Simulation summary

Formula & Space group & Theory & Result \\
\hline
SiAsS & No. 2 & r²SCANh & cell volume V (6 atoms) 148.3 Å³; volume per atom 24.71 Å³ \\
La$_{2}$Y$_{2}$PtCu$_{3}$ & No. 25 & HSE06 & cell volume V 191.6 Å³; number of atoms in the cell 8 \\
Na$_{7}$Lu$_{8}$AgS$_{16}$ & No. 166 & HSE06 & cell volume V (hexagonal axes, Z = 3) 2087 Å³ \\
SrTi2ZrO6 & P4/mmm & SevenNet-0 (machine-learned potential) & cell volume V (10 atoms) 118.8 Å³; volume per atom 11.88 Å³ \\
MnAgCu$_{2}$ & No. 166 & PBEsol & cell volume V (hexagonal axes) 160.0 Å³; number of formula units Z 3 \\
Sr$_{2}$Ca$_{3}$Mg & No. 65 & r2SCAN & cell volume V 1040 Å³; number of formula units Z 4 \\
LuScMn$_{3}$FeC$_{4}$ & No. 5 & SOGGA11 & cell volume V (20 atoms) 224.9 Å³; volume per atom 11.25 Å³ \\
Co3Se4 & P-3m1 & r²SCAN+rVV10 & cell volume V 114.5 Å³; number of formula units Z 1 \\
Ti$_{4}$NbMo$_{3}$Fe$_{4}$ & No. 10 & PBEsol & cell volume V (12 atoms) 171.5 Å³ \\
GaAlP$_{2}$ & No. 166 & SOGGA & cell volume V (hexagonal axes) 489.3 Å³; number of formula units Z 6; volume per atom 20.39 Å³ \\
SnPbSi & No. 164 & HSE06 & cell volume V (Z = 2) 188.9 Å³; volume per atom 31.48 Å³ \\
Y$_{2}$GaP & No. 63 & r2SCAN & cell volume V 377.3 Å³; number of formula units Z 4; volume per atom 23.58 Å³ \\
Cu$_{2}$C & No. 164 & r2SCAN & cell volume V 835.4 Å³; number of formula units Z 26 \\
Na11Hg2Cd2 & Cmm2 & r2SCAN & cell volume V (Z = 2) 945.9 Å³; volume per atom 31.53 Å³ \\
InTiWN$_{2}$ & No. 63 & r2SCAN & cell volume V (Z = 24) 1655 Å³; volume per atom 13.79 Å³ \\
orthorhombic silicon diselenide & No. 72 & PET-OMat-S+D3(BJ) (machine-learned potential) & cell volume V (Z = 4) 324.9 Å³; volume per atom 27.07 Å³ \\
Ti$_{2}$TcO$_{6}$ & No. 44 & r2SCAN & cell volume V (Z = 4) 421.6 Å³ \\
YbMgGe & No. 62 & r2SCAN & cell volume V 267.5 Å³; number of formula units Z 4; volume per atom 22.29 Å³ \\
BaSc2HfO6 & R32 & MACE-MPA-0+D3(BJ) (machine-learned potential) & cell volume V (hexagonal axes) 395.9 Å³; number of formula units Z 3; volume per atom 13.20 Å³ \\
AGSe & No. 115 & PET-MAD-S 1.6 (machine-learned potential) & cell volume V (Z = 1) 99.24 Å³; volume per atom 24.81 Å³ \\
CuAgAl$_{2}$S$_{3}$Te & No. 6 & PET-OMat-S (machine-learned potential) & cell volume V (16 atoms) 363.8 Å³ \\
Zr$_{3}$NbN$_{4}$ & No. 221 & r2SCAN & cell volume V (8 atoms) 93.73 Å³ \\
Li$_{2}$TaNbO$_{6}$ & No. 146 & PET-MAD-S 1.6 (machine-learned potential) & cell volume V (hexagonal axes) 332.2 Å³; number of formula units Z 3 \\
strontium cobalt tungstate & No. 225 & PET-OMat-S (machine-learned potential) & cell volume V 518.0 Å³; number of atoms in the cell 40 \\
ZrSnO$_{4}$ & No. 141 & rigid-ion Morse (force field) & cell volume V (24 atoms) 323.2 Å³ \\
Zr2B & Cmcm & r2SCAN & cell volume V (12 atoms) 202.4 Å³ \\
Sr$_{3}$In & No. 225 & PBE+D3 & cell volume V 633.8 Å³; number of atoms in the cell 16 \\
ZnInGaSe$_{4}$ & No. 82 & r²SCAN+D3(BJ)-ATM & cell volume V (Z = 2) 354.2 Å³ \\
Al$_{3}$PAsSb & No. 44 & r2SCAN & cell volume V (Z = 2) 288.8 Å³ \\
delafossite CuScO2 & R-3m & HSEsol & cell volume V (hexagonal axes, Z = 3) 149.4 Å³ \\
HgPdS$_{2}$ & No. 14 & r2SCAN & cell volume V 167.3 Å³; number of formula units Z 2 \\
OsCuAl & No. 129 & r2SCAN & cell volume V 78.75 Å³; number of formula units Z 2; volume per atom 13.12 Å³ \\